DFT results

Q: What does r2SCAN give for TiVMn (Amm2, No. 38)?
A: The Ti-3d N(E$_{F}$) per eV per Ti atom is 0.67, the V-3d N(E$_{F}$) per eV per V atom is 0.74 and the Mn-3d N(E$_{F}$) per eV per Mn atom is 0.41.

Q: What does PET-MAD-S 1.6 (machine-learned potential) give for Zn$_{3}$N$_{2}$ (Fmmm, No. 69)?
A: The ΔH$_{f}$ is 0.10 eV per atom.
As measured, Zn3N2 (cubic, Ia-3) has a formation enthalpy of -23 kJ/mol.

Q: What does r2SCAN give for Fe3Rh (Fm-3m)?
A: The largest local moment is 3.12 μ_B, the magnetic polarization J is 2.22 T, the absolute spin polarisation at the Fermi level is 36 % and the min(E$_{non}$-FM) − E$_{FM}$ is 231 meV per magnetic atom.
Measurements on Fe0.75Rh0.25 (alloy) find a saturation moment per atom of 2.39 μB (0 K).

Task: estimate the r2SCAN result for Rb3AuSi4 (Pmmn).
Answer: E above hull 0.0 meV/atom, cohesive energy per atom 3.25 eV per atom, density 3.67 g/cm³ and formation energy with SOC -0.212 eV per atom

Task: estimate the a model fitted to full electron-phonon transport (PBEsol, on bands fitted to HSE06's, with spin-orbit coupling) result for tolovkite (IrSbS).
Answer: maximum p-type power factor (direction-averaged, from a model fitted to full matrix elements) 41 μW/(cm K²)

Q: What does r2SCAN+U give for BiCu3Cr4O12 (Im-3)?
A: The Bi-6s N(E$_{F}$) per eV per Bi atom is 0.001, the Bi-6p N(E$_{F}$) per eV per Bi atom is 0.099, the Cu-3d N(E$_{F}$) per eV per Cu atom is 0.009, the Cr-3d N(E$_{F}$) per eV per Cr atom is 0.53 and the O-2p N(E$_{F}$) per eV per O atom is 0.14.

Q: What does HSE06 give for InCrWO6 (P-31c)?
A: The calculated band gap is 3.15 eV.

Q: What does r2SCAN+rVV10 give for non-crystalline Si$_{0.228}$C$_{0.489}$N$_{0.283}$:H (8 at.% H, ρ = 2.887 g/cm³) (remark: a learned potential made the glass)?
A: The Young modulus is 291.994 GPa, the mean coordination number ⟨r⟩ is 3.392, the mean bond length ⟨d⟩ is 1.626 angstrom, the formation energy E$_{f}$ is -0.166 eV per atom and the pressure is 7.521 GPa.